RhAsSe (P213) | DFT-r2SCAN | unit cell volume 212.7 Å³ | number of formula units Z 4
LaLuAl2O6 (Pmma) | SevenNet-0 (machine-learned potential) | unit cell volume (Z = 2) 212.8 Å³